DFT (r2SCAN) predicts that trigonal copper cadmium zinc oxide CuCdZnO₃ (P-3m1) (remark: another spin order may be lower) has a total magnetic moment of 1.00 μB per formula unit.
DFT (r2SCAN) gives tetragonal Mo-Ir-Pt compound MoIr₅Pt₃ (P4₂/mcm) a total spin moment of 0.00 μB/formula unit.
BEEF-vdW predicts that AgMnZrS4 (Imma) (remark: not the ground state) has a magnetic moment per formula unit of 4.00 μB.
EV93 predicts that MnRh2Al (P4/mmm) (remark: other calculations of this phase find no net moment) has a magnetic moment per formula unit of 4.13 μB.
optB86b-vdW predicts that orthorhombic calcium cobalt gold germanide CaCoAuGe₂ (F222) (remark: another spin order may be lower) has a magnetic moment of 1.29 μB/formula unit.
r2SCAN+rVV10 gives tetragonal copper aluminum tin sulfide CuAlSnS₄ (P4₁22) a magnetic moment of 0.00 μB/formula unit.
DFT (r2SCAN) gives KHf4S8 (R-3m) a magnetic moment per formula unit of 0.00 μB.
DFT (r2SCAN) gives trigonal Na-Tl compound Na₂Tl (P-3m1) a magnetic moment of 0.00 μB/formula unit.